Calculations on Al3 As3 Ga1 P1 (Cm) with PBEsol yield a static dielectric constant ε0 of 12.1. Calculations on Co1 Fe1 S3 (Cmc21) with r²SCAN yield an average net Bader charge per Co atom of 0.63 e, an average net Bader charge per Fe atom of 0.83 e and an average net Bader charge per S atom of -0.49 e. Calculations on Eu2 O7 Ru2 (Fd-3m) with r²SCAN yield a calculated E_gap of 0.00 eV. With r2SCAN+SOC, we obtain for electron transport in K1 Na1 Te1 (Pnma) a thermoelectric power (TEP) at 600 K with doping of 1e+18 per cubic centimetre of -402 uV/K, a thermoelectric power (TEP) at 600 K with doping of 1e+19 per cubic centimetre of -212 uV/K and a thermoelectric power (TEP) at 600 K with doping of 1e+20 per cubic centimetre of -70 uV/K. With r²SCAN, we obtain for Be2 Se3 Zn1 (Cc) (remark: signs depend on the cell's orientation) a d31 coefficient of -0.7 pC/N, a d32 coefficient of -0.9 pC/N, a d33 coefficient of 1.6 pC/N and a d35 coefficient of -0.2 pC/N. Calculations on the (111) facet of Al4 Sc1 Y1 (F-43m) (top layer 3 Al, then Y) with r²SCAN yield a work function Φ of 4.39 eV. With HISS, we obtain for Hg1 Mg2 S4 Zn1 (P3m1) a calculated largest gap near EF of 2.574 eV and a calculated electronic gap between occupied and empty levels of 2.574 eV. Calculations on PtAl4 (R-3m) with rev-vdW-DF2 yield a volume of 16.1 Å³ per atom. Calculations on FeRu4Ga3 (I4/mmm) with r²SCAN (remark: metallic, and in good metals electrons carry most of the heat) yield a ratio of bulk modulus to shear modulus of 2.05, a speed of sound (longitudinal) of 6.05 km/s, a speed of sound (transverse waves) of 3.29 km/s, an average elastic wave velocity vm of 3.67 km/s, a Debye temperature TD of 461 K and a minimum lattice thermal conductivity of 1.3 W/(m·K). With r²SCAN, we obtain for Mg2 Pd8 Ta1 (C2/m) a Ta-5d N(EF) per eV per Ta atom of 1.11 and a Pd-4d N(EF) per eV per Pd atom of 0.30. With r²SCAN, we obtain for InVO4-V a softest optical mode frequency at q = 0 (negative if unstable) of 92.88 1/cm. With r²SCAN, we obtain for Y3ZrN4 (Cmmm) an average net Bader charge per Y atom of 1.89 e, an average net Bader charge per Zr atom of 2.17 e and an average net Bader charge per N atom of -1.96 e. With r²SCAN, we obtain for ScMg2Au3 (P-3m1) a ΔHf of -0.72 eV/atom. With HSE06, we obtain for the (H_i + S_O) complex in monoclinic HfO2 (P21/c) (remark: a level of S_O–H_i may be missing; shallow levels aren't counted) a minimum stable defect charge q of -1 e. Calculations on a KSmS2(10-14)/Ge(110) stack with r2SCAN+rVV10 yield a work of separation (WoS) of 0.585 J/m^2, a minimum interfacial distance of 2.45 Å and a potential step due to the interface dipole of -1.52 eV. With HSE06, we obtain for Al1 B5 N6 (C2) a cell length a of 8.314 Å, a lattice parameter b of 3.742 Å, a lattice parameter c of 5.281 Å, a volumetric mass density of 3.511 g cm⁻³, a nearest-neighbor distance averaged over all atoms of 1.583 Å and a β (conventional cell) of 108.1 degrees.